Simulation summary

Compound & Space group & Method & Remark & Result \\
\hline
cubic perovskite potassium metaniobate & - & r2SCAN & - & unit cell volume 63.80 Å³; number of formula units Z 1 \\
RhRuBaP$_2$ & No. 119 & HSE06 & - & unit-cell volume 196.5 Å³; number of atoms in the cell 10; volume per atom 19.65 Å³ \\
Ga$_2$SbBi & No. 122 & PBEsol & - & unit cell volume (Z = 4) 480.7 Å³ \\
TlEu$_3$As$_3$ & No. 62 & PBE+U & - & cell volume 831.9 Å³; number of formula units Z 4; volume per atom 29.71 Å³ \\
Ti3SnN & Cmcm & r2SCAN & - & unit cell volume (20 atoms) 299.0 Å³ \\
In$_2$SnGeGa$_2$S$_6$ & No. 38 & PET-OMat-S (machine-learned potential) & - & unit cell volume 519.2 Å³; number of atoms in the cell 24; volume per atom 21.63 Å³ \\
La6In5Ga & Cmmm & r2SCAN & - & unit-cell volume (24 atoms) 727.4 Å³ \\
Cr2VO3Cl3 & Pmmn & PBE & - & conventional cell volume (18 atoms) 330.8 Å³ \\
matlockite-type bismuth(III) oxyiodide & - & r2SCANh & - & unit cell volume 153.1 Å³; number of atoms in the cell 6 \\
GeSi$_7$ & No. 115 & PBE & - & unit cell volume 166.3 Å³; number of formula units Z 1; volume per atom 20.79 Å³ \\
W$_2$VTaO$_{11}$ & No. 160 & LDA & - & cell volume V (hexagonal axes) 639.7 Å³; number of atoms in the cell 45; volume per atom 14.22 Å³ \\
Cd$_4$Hg$_2$S$_3$Se$_3$ & No. 156 & r2SCAN & - & cell volume 327.6 Å³; number of atoms in the cell 12; volume per atom 27.30 Å³ \\
In$_3$Li$_2$Ge$_3$ & No. 156 & r2SCAN & - & unit cell volume (8 atoms) 184.2 Å³ \\
Bi$_3$ZnMg$_5$Sb & No. 156 & HSE06+D3 & - & cell volume 250.0 Å³; number of formula units Z 1 \\
WSSe & No. 160 & GFN1-xTB (tight binding) & doubtful: it relaxed to a cell whose proportions differ from the given one's by over 8% & unit cell volume (hexagonal axes, Z = 3) 159.1 Å³ \\
Sc$_2$LaSbO$_6$ & No. 155 & PBE & - & conventional cell volume (hexagonal axes) 400.8 Å³; number of atoms in the cell 30; volume per atom 13.36 Å³ \\